Simulation summary

| Crystal | Symmetry | Method | in-plane ρ0 × λ (⊥ c) [10⁻¹⁶ Ω m²] | ρ0λ along c [10⁻¹⁶ Ω m²] |
|---|---|---|---|---|
| CdPdY₂ | P4/mmm | r²SCAN | 13.24 | 15.54 |